Simulation summary

Calculations on As3 Sb1 Se6 (P2$_{1}$) with r2SCAN yield a net moment per formula unit of 0.00 μB.
With r²SCAN+D3(BJ), we obtain for Ca1 O5 V2 (Cmcm) (remark: other calculations of this phase find no net moment) a magnetic moment of 2.0 μB per formula unit.
With vdW-DF-cx, we obtain for As1 P1 (Pnma) a magnetic moment per formula unit of 0.00 μB.
With r2SCAN, we obtain for N1 Ru2 Zr1 (P4/nmm) (remark: another spin order may be lower) a magnetic moment per formula unit of 1.28 μB.